Simulation summary

Within PBE, In6Sb2AsP3 [P31m] is found to have a cell volume V of 361.4 Å³ and a number of formula units Z of 1.

Within PBEsol, YP [Fm-3m] is found to have a unit cell volume (8 atoms) of 175.9 Å³ and a volume per atom of 21.99 Å³.